[hybrid DFT (HSE06)] AgMg2WO6 (P21/c): calculated minimum vertical gap between the valence and conduction bands = 1.86 eV, calculated band gap in the presence of spin-orbit coupling = 1.73 eV
[DFT (r2SCAN)] Y4PtGa3 (No. 25): elastic tensor component C44 = 47.1 GPa, elastic tensor component C55 = 30.3 GPa, elastic tensor component C66 = 66.8 GPa
[r2SCAN+rVV10 shifted to the HSE06 gap] C26H30Co2N16O6 (No. 2): calculated optical absorption onset relative to Eg = 0.02 eV, linear absorption coefficient (direct transitions, 589 nm) = 0.00 per μm, photovoltaic efficiency limit of a 0.5 μm film from direct optical transitions = 15.7 %
[DFT (r2SCAN)] Y2Rh7P4 (No. 31): cell volume per atom = 15.4 Å^3/atom
[r2SCAN+rVV10] GdRhI (P-3m1): per-atom electron population of the occupied Gd(5d) states = 1.9, centre of gravity of the occupied Gd 5d states with respect to the Fermi energy = -2.81 eV, per-atom electron population of the occupied Gd(4f) states = 7.1, centre of gravity of the occupied Gd 4f states with respect to the Fermi energy = -5.43 eV, per-atom electron population of the occupied Rh(4d) states = 8.3, centre of gravity of the occupied Rh 4d states with respect to the Fermi energy = -2.42 eV
[DFT (r2SCAN)] ScIn2GaN4 (No. 156) (remark: without LO-TO splitting): maximum zone-center phonon frequency (no LO-TO splitting) = 685 cm^-1
[r2SCAN+rVV10] amorphous Si79Ca21 oxynitride with 32% N (remark: a learned potential made the glass; this method failed its lab check; its conductivities tend to be low): thermal conductivity (Allen-Feldman, 300 K) = 0.942 W/(m K), thermal diffusivity α at 300 K = 0.478 mm²/s
[r2SCAN+rVV10 with HSE06 band edges] Cu2CdSiSe4(110)/InGaN2(110) [wurtzite (10-10)] heterojunction: VBO (Cu2CdSiSe4 − InGaN2) = 0.16 eV, CBO (Cu2CdSiSe4 − InGaN2) = 0.14 eV
[MS-PBEl] BaRh2GaAs (No. 107), (100) in-plane biaxial strain of +0.5%: D(E) averaged from about 0.2 eV below to about 0.2 eV above EF = 0.258 states/eV per atom
[hybrid DFT (HSE06)] NiRhAl2 (Fm-3m): lowest zone-center optical phonon frequency (negative if imaginary) = 164.0 cm^-1
[DFT (r2SCAN)] TaNb3N4 (No. 8): crystallographic density Dx = 9.867 g/cm³, average nearest-neighbour interatomic distance = 2.213 Å, unit cell dimension a = 10.69 Å, unit-cell parameter b = 2.902 Å, cell length c = 5.811 Å, conventional unit cell angle β = 105.8 degrees
[DFT (r2SCAN)] Ti2TaOs2Ag2 (No. 139): compression modulus = 147 GPa